formula & space group & system & functional & largest lasting moment of a d shell in the paramagnet [μB] & largest instantaneous moment of a d shell [μB] \\
\hline
cubic NbFe$_2$ intermetallic & Fd$\bar{3}$m, #227 & neutral Nb-on-Fe antisite defect (Nb$_{\mathrm{Fe}}$), supercell size: 24 atoms & PBEsol+DMFT & 0.817 & 2.004 \\